r2SCAN+rVV10 gives BaSr2BN3 [P4/mmm] a volume of the conventional unit cell of 131.7 Å³, a number of atoms in the cell of 7 and a volume per atom of 18.82 Å³. r2SCAN meta-GGA predicts that NaLaAuSb [F-43m, no. 216] has a volume of the conventional unit cell of 429.2 Å³ and a number of formula units Z of 4.